Simulation summary

Calculations on Nb3Rh17 in #166 with GGA-PBE yield a cell volume V (hexagonal axes, Z = 3) of 870.0 Å³ and a volume per atom of 14.50 Å³.

Calculations on Ca2PtPd in #225 with TPSS yield a unit cell volume of 337.7 Å³ and a number of atoms in the cell of 16.

Calculations on Li2AuGe in F-43m with optB86b-vdW yield a unit-cell volume (16 atoms) of 238.3 Å³.

With r²SCAN+rVV10, we obtain for Hf2O in #164 a unit cell volume of 45.19 Å³ and a number of formula units Z of 1.

With rVV10, we obtain for InS in #194 a conventional cell volume (Z = 4) of 216.6 Å³.

With GFN1-xTB (tight binding), we obtain for Bi3SbSe3Te3 in R3m a unit cell volume (hexagonal axes, 30 atoms) of 833.2 Å³.

Calculations on AgIn3As2Te2 in #115 with optPBE-vdW yield a cell volume of 261.6 Å³, a number of atoms in the cell of 8 and a volume per atom of 32.70 Å³.

With r²SCAN, we obtain for In4PbTe3 in I4/mcm a conventional cell volume of 1004 Å³, a number of atoms in the cell of 32 and a volume per atom of 31.38 Å³.